DFT results

compound  space group  case  theory  remark  mean electron effective mass [electron masses]  measured
AlCd2NaS4  I-42m, no. 121  -  LDA  -  0.19  -
AlGaBaTe4  P4/nbm, no. 125  -  r2SCAN+rVV10  -  0.28  -
ordered AgI0.75Cl0.25  Pm-3m, no. 221  -  r²SCAN  -  0.31  -
VAl2F9  P-3m1, no. 164  -  r2SCAN+U  -  25.00  -
MgCaRb2Sb2  I4mm, no. 107  -  r²SCAN  -  0.20  -
TlYSe3  R3m, no. 160  -  HSE06+D3(BJ)  -  0.21  -
BiPbAgCl6  P-31c, no. 163  -  r2SCAN+rVV10  -  0.95  -
lead orthostannate  P4_2/mbc, no. 135  -  r²SCAN  -  0.35  -
iridium(IV) fluoride  P2_12_12_1, no. 19  -  r²SCAN  -  7.20  -
Li2KP  R-3m, no. 166  -  HSE06  -  0.27  -
Mo3AlSr6O14  C2, no. 5  -  r2SCAN+U  -  1.50  -
C18H18SiSn  P-1, no. 2  -  r2SCAN+rVV10  -  3.00  -
chalcopyrite-type zinc silicon diphosphide  -  (001) plane strained biaxially by +1.6%, remaining dimensions unchanged  mBJ  -  0.40  unstrained ZnSiP2 (I-42d): electron mass 0.11 m_e (300 K, Hall effect)
BiNa2Tl  Pmmn, no. 59  -  GGA-PBEsol  doubtful: the gap is so narrow that the bands may be inverted  0.13  -
HgNaKTe2  I-4m2, no. 119  -  WC  -  0.07  -
Cd2PCl2  C2/m, no. 12  -  LDA  -  0.32  -